Computed values

[r²SCAN+rVV10] CsInCl4 in I41/a: conduction-band density-of-states effective mass = 0.65 m_e, effective density of states in the conduction band at room temperature = 1.3e+19 cm^-3, CB1–CB2 separation = 0.80 eV, hole effective mass = 13 m_e, m_h* (DOS) = 15 m_e, effective density of states for holes at room temperature = 1.4e+21 cm^-3
[r2SCAN] TiTaMo in C2/m: net transport spin polarization along the majority-spin direction = 0.00 %, smallest principal plasma frequency = 3.69 eV, maximum directional plasma frequency ω_p,max = 4.58 eV, ρ × λ = 11.3 10⁻¹⁶ Ω m², resistivity–mean free path product along the most favorable axis = 9.2 10⁻¹⁶ Ω m², resistivity scaling figure of merit ρ_0 × λ (worst axis) = 14.1 10⁻¹⁶ Ω m²
[r²SCAN+D3(BJ)] PNBr2 in Cmc21: hole effective mass m_h* harmonically averaged over directions = 1.800 m_e
[r2SCAN] CuP2O6 in C2/c, O and P on each other's sites, charge: 0 (remark: ends as another defect, in which an exchanged atom lies far from the site that it was given): ΔE for site exchange of a nearby atom pair = 6.65 eV
[r2SCAN] Y3RuSn3Ge2 in P-62m, [1-100] axis strained uniaxially by -0.75%: DOS within ~0.2 eV of E_F = 0.508 states/eV per atom, energy difference ΔE with respect to the unstrained lattice = -0.696 meV atom⁻¹, uniaxial stress (tension positive) = 0.874 GPa
[r2SCAN] ordered Mg0.75Zn0.25O in R-3m, 600 K: lattice contribution to the thermal conductivity along a within one grain of size 100 nm = 6.7 W/m-K, b-axis lattice thermal conductivity of a single 100 nm grain = 6.7 W/m-K, lattice thermal conductivity κ_L of an individual 100 nm crystallite along the c axis = 3.1 W/m-K
[PBEsol] YHfCoGe2 in I-4m2: volume = 18.1 Å^3/atom
[r2SCAN] Tl2Mg2Mo3O12 in P213: distance to the convex hull = 0.0 meV atom⁻¹, cohesive energy per atom = 5.28 eV atom⁻¹, density ρ = 4.99 g/cm3, energy of formation including the spin-orbit interaction = -2.174 eV atom⁻¹
[r²SCAN+rVV10] C20H14CuN10O14S4 in P-1: K/G = 2.16, longitudinal speed of sound = 3.45 km/s, speed of sound (transverse waves) = 1.85 km/s, average acoustic velocity = 2.06 km/s, θ_Debye = 274 K, theoretical minimum κ_L = 0.79 W/m-K
[r²SCAN+rVV10] C18H10Cl2CuN4 in P-1: avg. Bader charge (Cu) = 1.04 e, avg. Bader charge (C) = 0.24 e, avg. Bader charge (N) = -1.29 e, avg. Bader charge (H) = 0.10 e, avg. Bader charge (Cl) = -0.64 e
[derived from HSE06, and from the study of self-trapping (r²SCAN+rVV10, with the carrier's self-interaction removed), with any spin-orbit correction] (H3O)NO3 in R3: calculated bandgap with any SOC correction, minus the depth of the hole polaron level = 2.03 eV
[r2SCAN] Ti20Si12C in P2/m: Ti 3d PDOS at E_F (states/eV/Ti atom) = 0.79, Si 3p PDOS at E_F (states/eV/Si atom) = 0.066, C 2p PDOS at E_F (states/eV/C atom) = 0.067
[PBEsol] wolframite-type ScNbO4, (001)-plane biaxial strain: +3%: lowest ω_opt(Γ) (< 0 if imaginary) = 124.3 1/cm, mean high-frequency relative permittivity = 5.425, mean long-wavelength refractive index = 2.329
[r2SCAN] Y5Ag2Ga2 in Cmce: bandwidth of hyperbolic dispersion = 0.00 eV, mean ε2 over 800–2500 nm (interband only, no Drude term) = 37
[r²SCAN+U] tetragonal MnSiO3 garnet: K/G = 2.26, longitudinal speed of sound = 7.86 km/s, speed of sound (transverse waves) = 4.14 km/s, average acoustic velocity = 4.63 km/s, θ_Debye = 638 K, theoretical minimum κ_L = 1.9 W/m-K
[LDA] Co3Ni2 in P-3m1 (remark: doubtful): DOS within ~0.2 eV of E_F = 1.634 states/eV per atom, spin polarization near E_F = -39.41 %, largest local magnetic moment (spin contribution) = 1.589 Bohr magnetons
[r²SCAN with HSE06 band edges] B-Ta2O5, P_Ta, Δμ at the growth limit of lowest defect ΔH_f: formation energy (charge +2, Fermi level at VBM) = 0.56 eV, formation energy (charge -1, Fermi level at VBM) = 7.07 eV, formation energy (charge -2, Fermi level at VBM) = 10.76 eV
[PBEsol] (001)-oriented Zr2VN2 surface in C2/m, 11.0 Å thick film: work function = 3.64 eV
[r2SCAN] Ti6GaSb2 in P-62m: Drude plasma energy ħΩ_p = 1.77 eV, rms band velocity at the Fermi level = 2.12 ×10⁵ m/s, product of electrical resistivity ρ and carrier mean free path λ = 35.8 ×10⁻¹⁶ Ω m², smallest intraband plasma frequency = 1.32 eV, largest intraband plasma frequency = 2.44 eV, best-axis ρλ = 19.6 ×10⁻¹⁶ Ω m²
[PBEsol] ordered Sn0.25Si0.25Ge0.5 in P-4m2: unit cell dimension a = 4.106 Å, length of lattice vector c = 5.844 Å, density ρ = 4.922 g/cm3, mean NN distance = 2.481 Å
[MS-B86bl] BaSrMg4In2Ga2 in Amm2: heat of formation = -0.34 eV atom⁻¹
[r2SCAN] SrCoGa3 in P63/mmc: site-projected magnetic moment of Co = 0.09 Bohr magnetons
[r2SCAN] Sr2Rh3ZnSn4 in P-4m2: electric field gradient V_zz at Sr = 2.64 ×10²¹ V/m², asymmetry parameter η of the Sr EFG tensor = 0.57, abs(C_Q) for Sr = 19.5 MHz, highest ν_NQR(Sr) = 3.16 MHz, electric field gradient V_zz at Zn = 0.55 ×10²¹ V/m², asymmetry parameter η of the Zn EFG tensor = 0.00
[r²SCAN shifted to the HSE06 gap] BaSn2BrF5 in P4/nmm: n_∞ = 1.99, electronic contribution to the dielectric constant = 3.94, refractive index at 589 nm = 2.06, birefringence in the long-wavelength limit = 0.080, Δn at 589 nm = 0.103, constringence = 18